* NaLiCu2O4 in Cm: r2SCAN meta-GGA electron effective mass for density of states calculations 3.7 m₀, conduction band effective density of states Nc at 300 K 1.8e+20 per cm³, energy separation to the next conduction band 0.82 eV, effective mass (holes) 4.4 m₀, effective hole mass for density of states calculations 12 m₀, VB effective density of states at 300 K 1.1e+21 per cm³
* Na2SnBr6 in P-31m: r²SCAN+rVV10 electron effective mass for density of states calculations 0.66 m₀, conduction band effective density of states Nc at 300 K 1.3e+19 per cm³, energy separation to the next conduction band 3.81 eV, effective mass (holes) 2.5 m₀, effective hole mass for density of states calculations 4.5 m₀, VB effective density of states at 300 K 2.4e+20 per cm³
* C9H7NaO7 in P-1: r²SCAN+rVV10 electron effective mass for density of states calculations 9.6 m₀, conduction band effective density of states Nc at 300 K 7.4e+20 per cm³, energy separation to the next conduction band 0.12 eV, effective mass (holes) 2.9 m₀, effective hole mass for density of states calculations 5.0 m₀, VB effective density of states at 300 K 2.8e+20 per cm³
* SrPbGeO4 in P2_12_12_1: r2SCAN meta-GGA electron effective mass for density of states calculations 4.2 m₀, conduction band effective density of states Nc at 300 K 2.2e+20 per cm³, energy separation to the next conduction band 0.00 eV, effective mass (holes) 2.8 m₀, effective hole mass for density of states calculations 6.1 m₀, VB effective density of states at 300 K 3.7e+20 per cm³
* (C6H10N2)(ClO4)2 in P-1: r²SCAN+rVV10 electron effective mass for density of states calculations 7.3 m₀, conduction band effective density of states Nc at 300 K 4.9e+20 per cm³, energy separation to the next conduction band 0.24 eV, effective mass (holes) 3.9 m₀, effective hole mass for density of states calculations 5.8 m₀, VB effective density of states at 300 K 3.5e+20 per cm³
* CdAmTiSbO7 in Imma: r2SCAN meta-GGA electron effective mass for density of states calculations 8.6 m₀, conduction band effective density of states Nc at 300 K 6.3e+20 per cm³, spacing of the two lowest conduction bands in the spin channel of the CBM 0.00 eV, ΔE from CBM to opposite-spin CBM 0.27 eV, effective mass (holes) 4.6 m₀, effective hole mass for density of states calculations 5.2 m₀
* In2CrF8 in C2/m: r²SCAN+U electron effective mass for density of states calculations 0.33 m₀, conduction band effective density of states Nc at 300 K 4.7e+18 per cm³, spacing of the two lowest conduction bands in the spin channel of the CBM 1.87 eV, ΔE from CBM to opposite-spin CBM 0.17 eV, effective mass (holes) 3.6 m₀, effective hole mass for density of states calculations 5.4 m₀
* Nb4O5 in P4_2/nmc: r2SCAN meta-GGA electron effective mass for density of states calculations 4.5 m₀, conduction band effective density of states Nc at 300 K 2.4e+20 per cm³, spacing of the two lowest conduction bands in the spin channel of the CBM 0.00 eV, effective mass (holes) 2.1 m₀, effective hole mass for density of states calculations 3.2 m₀, VB effective density of states at 300 K 1.4e+20 per cm³
* KCdGeAs2 in P-1: r²SCAN+rVV10 electron effective mass for density of states calculations 0.64 m₀, conduction band effective density of states Nc at 300 K 1.3e+19 per cm³, energy separation to the next conduction band 0.38 eV, effective mass (holes) 0.90 m₀, effective hole mass for density of states calculations 2.5 m₀, VB effective density of states at 300 K 9.8e+19 per cm³
* ZnGeN2 in P21/c: r2SCAN meta-GGA electron effective mass for density of states calculations 0.20 m₀, conduction band effective density of states Nc at 300 K 2.3e+18 per cm³, energy separation to the next conduction band 2.64 eV, effective mass (holes) 1.7 m₀, effective hole mass for density of states calculations 3.6 m₀, VB effective density of states at 300 K 1.7e+20 per cm³
* Y4Si3S12 in R3c: r2SCAN meta-GGA electron effective mass for density of states calculations 1.9 m₀, conduction band effective density of states Nc at 300 K 6.7e+19 per cm³, energy separation to the next conduction band 0.39 eV, effective mass (holes) 2.4 m₀, effective hole mass for density of states calculations 3.8 m₀, VB effective density of states at 300 K 1.9e+20 per cm³
* KTlSiSeS2 in C2/m: r²SCAN+rVV10 electron effective mass for density of states calculations 1.8 m₀, conduction band effective density of states Nc at 300 K 6.3e+19 per cm³, energy separation to the next conduction band 0.86 eV, effective mass (holes) 0.81 m₀, effective hole mass for density of states calculations 4.1 m₀, VB effective density of states at 300 K 2.1e+20 per cm³
* LiLa2Fe2Po2O12 in P3: r²SCAN+U electron effective mass for density of states calculations 1.4 m₀, conduction band effective density of states Nc at 300 K 4.4e+19 per cm³, spacing of the two lowest conduction bands in the spin channel of the CBM 1.26 eV, ΔE from CBM to opposite-spin CBM 0.17 eV, effective mass (holes) 40 m₀, effective hole mass for density of states calculations 18 m₀
* Na4Dy3ScTe8 in R-3m: r²SCAN+rVV10 electron effective mass for density of states calculations 1.1 m₀, conduction band effective density of states Nc at 300 K 3e+19 per cm³, energy separation to the next conduction band 0.00 eV, effective mass (holes) 0.48 m₀, effective hole mass for density of states calculations 1.0 m₀, VB effective density of states at 300 K 2.6e+19 per cm³
* CaMn4Si5O15 in P-1: r²SCAN+U electron effective mass for density of states calculations 0.37 m₀, conduction band effective density of states Nc at 300 K 5.6e+18 per cm³, spacing of the two lowest conduction bands in the spin channel of the CBM 1.12 eV, ΔE from CBM to opposite-spin CBM 0.02 eV, effective mass (holes) 12 m₀, effective hole mass for density of states calculations 5.8 m₀
* H-LaBO3: r2SCAN meta-GGA electron effective mass for density of states calculations 4.2 m₀, conduction band effective density of states Nc at 300 K 2.2e+20 per cm³, energy separation to the next conduction band 0.29 eV, effective mass (holes) 1.5 m₀, effective hole mass for density of states calculations 1.9 m₀, VB effective density of states at 300 K 6.6e+19 per cm³